DFT results

cubic Sr$_{2}$FeGeO$_{6}$ [Fm$\bar{3}$m, no. 225]
functional: HSE06
calculated single-spin-channel band gap: 2.93 eV

K4NaPa3S8 [R-3m]
functional: HSE06
calculated single-spin-channel band gap: 3.53 eV

rhombohedral Rb$_{2}$LaCu$_{3}$F$_{12}$ [R$\bar{3}$m, no. 166]
functional: HSE06
calculated single-spin-channel band gap: 7.49 eV

tetragonal Co$_{3}$MnN$_{4}$ [I$\bar{4}$2m, no. 121]
functional: HSE06
calculated single-spin-channel band gap: 0.77 eV

monoclinic CoMn$_{2}$S$_{4}$ [C2/m, no. 12]
functional: HSE06
calculated single-spin-channel band gap: 2.24 eV